When trigonal Ac1 H1 Si2 (space group P3m1, #156) is calculated with r²SCAN, the volume is 18.4 Å³/atom.